Simulation summary

When KNa$_{5}$(PO$_{4}$)$_{2}$ (space group No. 4) is calculated with DFT (r2SCAN), the E$_{f}$ is -2.36 eV atom⁻¹.
We ran DFT (PBEsol) on Mo$_{2}$Rh$_{3}$Co$_{3}$ intermetallic (space group No. 38) and found that its V/N is 12.6 Å³ per atom.
Experiment gives Co0.6Ni0.4 (alloy, Fm-3m) a saturation moment per atom of 1.33 μB. When Ni$_{2}$Co$_{3}$ intermetallic (space group No. 166) is calculated with rev-vdW-DF2, the net spin moment is 1.22 μ_B/atom.
We ran DFT (r2SCAN) on Ba$_{3}$Y$_{2}$MoO$_{9}$ (barium yttrium molybdenum oxide) (space group No. 15) and found that its V$_{zz}$(Y) is 0.65 ×10²¹ V/m², its EFG asymmetry (Y) is 0.28, its V$_{zz}$(Mo) is 1.81 ×10²¹ V/m², its EFG asymmetry (Mo) is 0.63, its magnitude of e²qQ/h at the Mo site is 0.964 MHz and its highest pure quadrupole resonance frequency of molybdenum is 0.271 MHz.
We ran DFT (r2SCAN) on half-Heusler TiPdSn (space group F-43m) (remark: signs depend on the cell's orientation) and found that its ionic Pockels tensor component r$_{41}$^ion is -0.84 pm/V.
We ran r2SCAN+SOC on NaLiScCl$_{5}$ (sodium lithium scandium chloride) (space group No. 15) and found that its hole-band spin splitting is 0.00 meV, its linear spin-splitting coefficient for holes is 0.00 eV Å, its CB spin splitting is 0.00 meV and its spin-splitting coefficient α for conduction electrons is 0.00 eV Å.
When L12 Fe3Ga (space group Pm-3m) is calculated with DFT (PBEsol) (remark: without LO-TO splitting), the highest optical phonon frequency at Γ is 301 cm^-1.
When C$_{22}$H$_{14}$Br$_{2}$N$_{2}$ (space group No. 30) is calculated with r2SCAN+rVV10, the mean Bader charge on carbon atoms is 0.08 e, the mean Bader charge on hydrogen atoms is 0.07 e, the mean Bader charge on nitrogen atoms is -1.28 e and the mean Bader charge on bromine atoms is -0.06 e.